With r2SCAN meta-GGA, we obtain for Mg2Ge (space group P4/nmm) an energy above hull of 129 meV/atom, a cohesive energy of 2.66 eV/atom, a states at Fermi level of 0.27 per eV per atom, an unenhanced Sommerfeld coefficient of 1.92 mJ/(mol K²) and a density of 3.30 g/cm³. In the lab, Mg2Ge (cubic, Fm-3m) shows a density of 3.09 g/cm³. With r2SCAN meta-GGA, we obtain for thiospinel CuRh2S4 an energy above hull of 0.0 meV/atom, a cohesive energy of 4.38 eV/atom, a states at Fermi level of 0.75 per eV per atom, an unenhanced Sommerfeld coefficient of 12.39 mJ/(mol K²) and a density of 5.60 g/cm³. Experiment gives it a density of 5.48 g/cm³ (cuprorhodisite). With r2SCAN meta-GGA, we obtain for Ti2N2S (space group P-3m1) an energy above hull of 54 meV/atom, a cohesive energy of 5.97 eV/atom, a states at Fermi level of 0.03 per eV per atom, an unenhanced Sommerfeld coefficient of 0.35 mJ/(mol K²) and a density of 4.28 g/cm³. Calculations on MnWO4(SeO3) (space group P21/c) with PET-OMat, harmonic, at constant volume, on a structure that the potential relaxed and DFT didn't yield a harmonic heat capacity at 298 K by a learned potential of 186 J/(mol K). With PBEsol+DMFT, we obtain for VPdGeSi (space group Pmn21) an electronic heat capacity coefficient γ of 12.840 mJ/(mol K²). Calculations on AgMnTeO6 (space group P-31c) with r2SCAN meta-GGA yield an energy above hull of 6 meV/atom, a cohesive energy of 3.98 eV/atom, a states at Fermi level of 0.29 per eV per atom, an unenhanced Sommerfeld coefficient of 6.21 mJ/(mol K²), a density of 6.08 g/cm³ and a formation energy with spin-orbit coupling of -1.148 eV/atom. With r2SCAN+U+rVV10, we obtain for K3Ag2NiCl8 (space group P-3m1) an energy above hull of 110 meV/atom, a states at Fermi level of 0.15 per eV per atom, an unenhanced Sommerfeld coefficient of 5.0 mJ/(mol K²) and a density of 3.06 g/cm³. With r2SCAN meta-GGA, we obtain for Ni2CoSi (space group P21/m) an energy above hull of 108 meV/atom, a cohesive energy of 4.96 eV/atom, a states at Fermi level of 0.77 per eV per atom, an unenhanced Sommerfeld coefficient of 7.24 mJ/(mol K²) and a density of 7.99 g/cm³. Calculations on Sc2(SeO3)2(SeO4) (space group P21/c) with r2SCAN meta-GGA yield an isochoric heat capacity (50 K) of 54 J/(mol K), an isochoric heat capacity (100 K) of 126 J/(mol K), an isochoric heat capacity (200 K) of 222 J/(mol K), an isochoric heat capacity (298 K) of 274 J/(mol K), an isochoric heat capacity (600 K) of 339 J/(mol K) and an isochoric heat capacity (1000 K) of 360 J/(mol K). With r2SCAN meta-GGA, we obtain for Ti3MnRh2 (space group P4/mmm) an energy above hull of 17 meV/atom, a cohesive energy of 5.34 eV/atom, a states at Fermi level of 0.63 per eV per atom, an unenhanced Sommerfeld coefficient of 8.94 mJ/(mol K²) and a density of 7.94 g/cm³. With PBEsol+DMFT at 600 K with a fixed double counting, we obtain for KTiTe2 (space group Cm) (double counting: fixed, bands: pbesol, kelvin: 600) a magnetic ions' share of the states at the poorer edge of the gap by DMFT, taken as 0 if there is no gap or a wide band sets it of 0.00 % and an electronic heat capacity coefficient by DMFT of 30.4 mJ/(mol K²). Calculations on Pd8Al21 with Ag on 8 of 16 Pd sites and Sn on 17 of 42 Al sites with r2SCAN meta-GGA (remark: it fails the test of stability) yield a volume change on forming from the elements of -0.11 %, a heat of formation of -0.1365 eV/atom and an energy above competing phases of 0.1499 eV/atom. Calculations on Ti2Pt3Ga (space group P2/m) with r2SCAN meta-GGA yield an energy above hull of 79 meV/atom, a cohesive energy of 5.75 eV/atom, a states at Fermi level of 0.30 per eV per atom, an unenhanced Sommerfeld coefficient of 4.26 mJ/(mol K²), a density of 13.69 g/cm³ and a formation energy with spin-orbit coupling of -0.859 eV/atom. With PBEsol+DMFT, we obtain for TiTaRe3 (space group Fmm2) (at 10 GPa) an electronic heat capacity coefficient γ of 7.405 mJ/(mol K²). With r2SCAN meta-GGA, we obtain for Sc4SnN3 (space group P63/mmc) an energy above hull of 4 meV/atom, a cohesive energy of 6.02 eV/atom, a states at Fermi level of 0.17 per eV per atom, an unenhanced Sommerfeld coefficient of 3.20 mJ/(mol K²), a density of 5.02 g/cm³ and a formation energy with spin-orbit coupling of -1.805 eV/atom. With r2SCAN meta-GGA, we obtain for SrLaB12 (space group Fm-3m) an energy above hull of 0.0 meV/atom, a cohesive energy of 6.30 eV/atom, a states at Fermi level of 0.07 per eV per atom, an unenhanced Sommerfeld coefficient of 2.4 mJ/(mol K²) and a density of 4.09 g/cm³. Calculations on tetragonal lithium lutetium fluoride (LiLuF4) with r2SCAN meta-GGA yield an isochoric heat capacity (50 K) of 19.2 J/(mol K), an isochoric heat capacity (100 K) of 53.4 J/(mol K), an isochoric heat capacity (200 K) of 103.2 J/(mol K), an isochoric heat capacity (298 K) of 124.8 J/(mol K), an isochoric heat capacity (600 K) of 142.8 J/(mol K) and an isochoric heat capacity (1000 K) of 147.0 J/(mol K). Calculations on Ca4BiAsO (space group I4mm) with r2SCAN meta-GGA yield an isochoric heat capacity (50 K) of 53.9 J/(mol K), an isochoric heat capacity (100 K) of 107.8 J/(mol K), an isochoric heat capacity (200 K) of 149.1 J/(mol K), an isochoric heat capacity (298 K) of 161.7 J/(mol K), an isochoric heat capacity (600 K) of 171.5 J/(mol K) and an isochoric heat capacity (1000 K) of 173.6 J/(mol K). With r2SCAN meta-GGA, we obtain for Fe2CoAlC (space group P4/mmm) an energy above hull of 200 meV/atom, a cohesive energy of 5.09 eV/atom, a states at Fermi level of 0.59 per eV per atom, an unenhanced Sommerfeld coefficient of 6.90 mJ/(mol K²) and a density of 6.43 g/cm³. With PBEsol+DMFT, we obtain for the (111) surface of RhNi3 (space group Pm-3m) (6.2 Å film) an electronic heat capacity coefficient γ of 55.72 mJ/(mol K²). With PBEsol+DMFT, we obtain for NbRuPdCu (space group Pmmm) (on the lattice of NbRuNiCu) an electronic heat capacity coefficient γ of 2.420 mJ/(mol K²). With r2SCAN+rVV10, we obtain for C8H16Ba2O14 (space group P-1) an isochoric heat capacity (50 K) of 104 J/(mol K), an isochoric heat capacity (100 K) of 224 J/(mol K), an isochoric heat capacity (200 K) of 368 J/(mol K), an isochoric heat capacity (298 K) of 472 J/(mol K), an isochoric heat capacity (600 K) of 676 J/(mol K) and an isochoric heat capacity (1000 K) of 804 J/(mol K). With r2SCAN meta-GGA, we obtain for amorphous Ti30Cu20Ni20Nb15Zr15 (remark: a learned potential made the glass) a vibrational entropy at 300 K of 4.10 k_B per atom and a zero-point energy of 30.7 meV/atom. With r2SCAN meta-GGA, we obtain for Sc2C (discandium carbide) (space group R-3m) an energy above hull of 0.0 meV/atom, a cohesive energy of 5.80 eV/atom, a states at Fermi level of 0.54 per eV per atom, an unenhanced Sommerfeld coefficient of 3.84 mJ/(mol K²) and a density of 3.18 g/cm³.